Simulation summary

film of tetragonal BaS₃(100) on tetragonal CdZnTe₂(100) [zincblende (110)] by r²SCAN+rVV10 → work of separation (WoS) 0.28 J/m^2, minimum distance across the interface d_min 2.65 Å, interface dipole (ID) -0.40 eV
film of cubic Xe(110) on cuprite Cu₂O(110) by r²SCAN+rVV10 → work of separation (WoS) 0.28 J/m^2, minimum distance across the interface d_min 2.67 Å, interface dipole (ID) -1.38 eV
film of L12 Ni₃Si(110) on fcc Cu(110), coincidence cell 3 by r²SCAN+rVV10 → work of separation (WoS) 4.84 J/m^2, minimum distance across the interface d_min 2.43 Å, ΔΦ (film relative to the substrate) -0.369 eV
R-3m BaGeF6(11-20) on P-3m1 MgCl2(0001) by r²SCAN+rVV10 → work of separation (WoS) 0.17 J/m^2, minimum distance across the interface d_min 2.96 Å, interface dipole (ID) 0.16 eV
film of cubic NaCl(100) on cubic SrMnO₃(100) by r²SCAN+rVV10 → work of separation (WoS) 1.43 J/m^2, minimum distance across the interface d_min 2.40 Å, interface dipole (ID) -0.545 eV
film of wolframite InNbO₄(110) on cubic InP(110) by r²SCAN+rVV10 → work of separation (WoS) 0.680 J/m^2, minimum distance across the interface d_min 2.15 Å, interface dipole (ID) 0.0978 eV
Pm-3m LaPd3(111) on P-6m2 InSe(0001) by r²SCAN+rVV10 (remark: this method failed a lab check: work of separation) → work of separation (WoS) 1.13 J/m^2
film of fcc Pt(110) on cubic CdTe(110) by r²SCAN+rVV10 (remark: this method failed a lab check: work of separation) → work of separation (WoS) 2.03 J/m^2
film of fcc Ag(111) on hexagonal La(0001) by r²SCAN+rVV10 → work of separation (WoS) 2.25 J/m^2, minimum distance across the interface d_min 2.99 Å, ΔΦ (film relative to the substrate) 1.11 eV
film of cubic CsCl(110) on cubic MgAl₂O₄(110) by r²SCAN+rVV10 → work of separation (WoS) 0.566 J/m^2, minimum distance across the interface d_min 2.39 Å, interface dipole (ID) -1.56 eV
Pm-3m LaZn(111) on R-3c Al2O3(01-12) by r²SCAN+rVV10 (remark: this method failed a lab check: work of separation) → work of separation (WoS) 1.49 J/m^2
film of hexagonal TaSi₂(101̄1) on TiSi₂(021) [Cmcm] by r²SCAN+rVV10 → work of separation (WoS) 2.76 J/m^2, minimum distance across the interface d_min 2.21 Å, ΔΦ (film relative to the substrate) -0.33 eV
film of hexagonal CdS(101̄0) on rhombohedral RbTmS₂(101̄4), coincidence cell 4 by r²SCAN+rVV10 → work of separation (WoS) 0.550 J/m^2, minimum distance across the interface d_min 2.55 Å, interface dipole (ID) 1.26 eV
film of half-Heusler ZrCoBi(110) on half-Heusler TaRuSb(110) by r²SCAN+rVV10 → work of separation (WoS) 4.10 J/m^2, minimum distance across the interface d_min 2.55 Å, interface dipole (ID) -0.673 eV
film of hexagonal Mg(0001) on cubic NbO(100) by r²SCAN+rVV10 → work of separation (WoS) 2.00 J/m^2, minimum distance across the interface d_min 2.47 Å, ΔΦ (film relative to the substrate) 0.816 eV
film of B2 TbMg(100) on delafossite CuCrO₂(11̄02) by r²SCAN+rVV10 (remark: this method failed a lab check: work of separation) → work of separation (WoS) 2.85 J/m^2